Simulation summary

anti-CdI2-type Ti2O [P-3m1] | DFT-r2SCAN | mean linear CTE at 300 K 7.7 ×10⁻⁶ K⁻¹ | linear thermal expansivity α averaged over the range 300–1000 K 9.0 ×10⁻⁶ K⁻¹ | full-QHA average linear expansion coefficient α at 300 K 8.0 ×10⁻⁶ K⁻¹ | electronic component αe of the coefficient of thermal expansion 0.1 ×10⁻⁶ K⁻¹ | Grüneisen parameter γ at 300 K 1.57 | thermal pressure coefficient at 300 K 4.5 MPa/K